DFT results

Crystal; Symmetry; Functional; Result
Co2AlO4; #74; r²SCAN+U shifted to the HSE06 gap; "refractive index along the a axis at 589 nm 2.19; index of refraction along b at a wavelength of 589 nm 2.22; real part of the refractive index for E ∥ c at 589 nm 2.20"
Cs2Cu3NiF10; P-1; r²SCAN+U shifted to the HSE06 gap; "refractive index at 589 nm in a direction 30° from the b axis 1.51; 589 nm refractive index for polarization 50° off the c-axis 1.55; 589 nm refractive index for polarization 45° off the c-axis 1.58"